TiSrN2 (#122) / DFT-PBEsol / conduction-band effective mass: 1.44 m_e
ZnAgLa2 (#123) / DFT-r2SCAN / nearest-neighbour bond length d(La–Zn): 3.23 angstrom / nearest-neighbour bond length d(La–Ag): 3.32 angstrom
GeN2I2 (#12) / r²SCAN+rVV10 / hole effective mass along the a axis: 0.83 m_e / hole effective mass along b: 0.90 m_e
BaI2 (101) [Pnma] covered by AgScSe2 (10-12) [P-3m1] / r²SCAN+rVV10 / work of separation W_sep: 0.468 J/m^2 / minimum interfacial distance: 2.72 angstrom / dipole potential step across the interface: 0.259 eV
Al5CuIrBa (#44) / DFT-r2SCAN / resistivity ρ at 300 K: 19.0 uOhm cm
MnTl2RbCl5 (#140) / r²SCAN+U+rVV10 / antiferromagnetic transition temperature: 4.1 K / mean-field estimate of the ordering temperature: 5.8 K / θCW: -5.8 K / energy span of the magnon dispersion: 0.59 meV / maximum magnon propagation speed: 0.33 km s⁻¹
Na2LiCl3 (P-3m1) / DFT-r2SCAN / calculated bandgap energy: 6.25 eV
In4AlBP2Bi4 (#21), 1/1 SL / PET-OMAD-S (machine-learned potential) / GH: 19.12 GPa / modulus of elasticity (Hill average): 50.73 GPa / VRH Poisson's ratio: 0.327 / longitudinal wave velocity of the polycrystalline aggregate: 3.355 km s⁻¹ / vt (polycrystal): 1.702 km s⁻¹ / Debye characteristic temperature from elastic data: 184.3 K